cubic Sc2PdAg in Fm-3m / PET-OMAD-S (machine-learned potential) / lowest optical phonon frequency at Γ (imaginary shown as negative): 73.74 cm^-1 / α_V/3 (300 K): 14.39 ppm/°C / Grüneisen γ(300 K): 2.006 / C_p at 300 K: 98.16 J/(mol K) / third-law entropy at 298.15 K: 158.84 J/(mol K)
monoclinic RhPtBi4 in P2_1/c / r2SCAN+rVV10 / E_hull: 51 meV per atom / E_coh: 3.89 eV/atom / D(E_F): 0.65 per eV per atom / γ_bare: 9.24 mJ/(mol K²) / crystallographic density D_x: 12.63 g/cm^3 / formation energy E_f calculated with spin–orbit coupling (SOC): -0.147 eV/atom
tetragonal TaMo4 in I4/mmm / r2SCAN, harmonic, at constant volume / harmonic heat capacity C_V at 298 K (r2SCAN): 115.5 J/(mol K)
monoclinic Sc8Se3S4 in C2/m / r2SCAN meta-GGA / E_hull: 71 meV per atom / E_coh: 5.27 eV/atom / D(E_F): 0.45 per eV per atom / γ_bare: 16.1 mJ/(mol K²) / crystallographic density D_x: 4.07 g/cm^3
Mn5Pd6Al in Immm / r2SCAN meta-GGA / E_hull: 25 meV per atom / E_coh: 4.28 eV/atom / D(E_F): 0.38 per eV per atom / γ_bare: 10.8 mJ/(mol K²) / crystallographic density D_x: 8.86 g/cm^3
monoclinic U2(C2O4)F6·2H2O in C2/c / r2SCAN+U / constant-volume heat capacity (Cv, 50 K): 58 J/(mol K) / constant-volume heat capacity (Cv, 100 K): 154 J/(mol K) / constant-volume heat capacity (Cv, 200 K): 270 J/(mol K) / constant-volume heat capacity (Cv, 298 K): 330 J/(mol K) / constant-volume heat capacity (Cv, 600 K): 406 J/(mol K) / constant-volume heat capacity (Cv, 1000 K): 444 J/(mol K)
tetragonal BaMg2NiIn in P4/mmm / r2SCAN meta-GGA / E_hull: 101 meV per atom / E_coh: 2.72 eV/atom / D(E_F): 0.33 per eV per atom / γ_bare: 3.85 mJ/(mol K²) / crystallographic density D_x: 4.66 g/cm^3
V2TiS4Se2 in P3m1 / PBEsol+DMFT / electronic heat capacity coefficient: 27.315 mJ/(mol K²)
orthorhombic LaIr in Pnma / r2SCAN meta-GGA / E_hull: 81 meV per atom / E_coh: 6.25 eV/atom / D(E_F): 0.29 per eV per atom / γ_bare: 1.36 mJ/(mol K²) / crystallographic density D_x: 11.45 g/cm^3 / formation energy E_f calculated with spin–orbit coupling (SOC): -0.683 eV/atom
rhombohedral Na4UZr3Te8 in R-3m / r2SCAN+rVV10 / E_hull: 27 meV per atom / E_coh: 4.13 eV/atom / D(E_F): 0.43 per eV per atom / γ_bare: 16.2 mJ/(mol K²) / crystallographic density D_x: 5.87 g/cm^3
hexagonal Y3Ni2Ag3 in P-62m / PBEsol+DMFT / electronic heat capacity coefficient: 13.928 mJ/(mol K²)
orthorhombic BaPdGa4 in Pmma / r2SCAN meta-GGA / E_hull: 96 meV per atom / E_coh: 3.40 eV/atom / D(E_F): 0.29 per eV per atom / γ_bare: 4.08 mJ/(mol K²) / crystallographic density D_x: 6.67 g/cm^3
InSnTe in R-3m / r2SCAN+rVV10 / S_vib(50 K): 30.6 J/(mol K) / S_vib(100 K): 64.5 J/(mol K) / S_vib(200 K): 109.8 J/(mol K) / S_vib(298 K): 138.3 J/(mol K) / S_vib(600 K): 189.9 J/(mol K) / S_vib(1000 K): 228.0 J/(mol K)
CsCl-type uranium antimonide (USb) / r2SCAN+rVV10 / constant-volume heat capacity (Cv, 50 K): 27.6 J/(mol K) / constant-volume heat capacity (Cv, 100 K): 42.0 J/(mol K) / constant-volume heat capacity (Cv, 200 K): 47.8 J/(mol K) / constant-volume heat capacity (Cv, 298 K): 48.8 J/(mol K) / constant-volume heat capacity (Cv, 600 K): 49.6 J/(mol K) / constant-volume heat capacity (Cv, 1000 K): 49.8 J/(mol K) [experimental value: USb (Fm-3m): heat capacity = 75 J/(mol K) (298.15 K, read from small graph, uncharacterised sample)]
amorphous SiH (atomic ratio Si:H = 68:32, 1.885 g/cc) / r2SCAN+rVV10 (remark: a learned potential made the glass; the alloy has partly unmixed) / S_vib at T = 300 K: 1.98 k_B per atom / phonon zero-point energy: 106 meV per atom
SrSnO in C2/m / PET-MAD, harmonic, on a structure that the potential relaxed and DFT didn't / upper-to-lower edge frequency ratio of the lowest phonon band gap (machine-learning potential, 1 if no gap): 1 / zero-point vibrational energy (ZPVE) from a machine-learning interatomic potential: 34.7 meV per atom / S_vib (298 K, MLIP): 100.2 J/(mol K)
tetragonal Ba2IrPt3Sb4 in P-4m2 / r2SCAN meta-GGA / E_hull: 54 meV per atom / E_coh: 4.63 eV/atom / D(E_F): 0.57 per eV per atom / γ_bare: 13.4 mJ/(mol K²) / crystallographic density D_x: 10.6 g/cm^3 / formation energy E_f calculated with spin–orbit coupling (SOC): -0.763 eV/atom
CrGe in P213 / r2SCAN meta-GGA / E_hull: 69 meV per atom / E_coh: 3.62 eV/atom / D(E_F): 0.36 per eV per atom / γ_bare: 1.70 mJ/(mol K²) / crystallographic density D_x: 7.06 g/cm^3
tetragonal Fe6Al9Ge in P4mm, double counting: fixed, bands: pbesol, kelvin: 600 / PBEsol+DMFT at 600 K with a fixed double counting / percentage of magnetic-ion-derived states at the poorer edge of the DMFT gap E_g, reported as 0 if E_g is zero or set by a wide band: 0.00 % / electronic heat capacity coefficient by DMFT: 27 mJ/(mol K²)
orthorhombic BaIrGe2 in Cmcm / r2SCAN meta-GGA / E_hull: 82 meV per atom / E_coh: 4.82 eV/atom / D(E_F): 0.51 per eV per atom / γ_bare: 4.84 mJ/(mol K²) / crystallographic density D_x: 8.62 g/cm^3 / formation energy E_f calculated with spin–orbit coupling (SOC): -0.586 eV/atom
CsCl-type ScCo, (1 1 0) surface plane, 6.5 Å thick / PBEsol+DMFT / electronic heat capacity coefficient: 9.288 mJ/(mol K²)
Sr3(BO3)2 in R-3c / r2SCAN, harmonic, at constant volume / harmonic heat capacity C_V at 298 K (r2SCAN): 191 J/(mol K)
trigonal ZnNbF6 in P312 / r2SCAN meta-GGA / S_vib(50 K): 17.6 J/(mol K) / S_vib(100 K): 60.0 J/(mol K) / S_vib(200 K): 141.6 J/(mol K) / S_vib(298 K): 204.8 J/(mol K) / S_vib(600 K): 332.0 J/(mol K) / S_vib(1000 K): 431.2 J/(mol K)
tetragonal Ni4AuSn3 in P4/mmm, fixed Ni4AuGa3 cell / PBEsol+DMFT / electronic heat capacity coefficient: 7.168 mJ/(mol K²)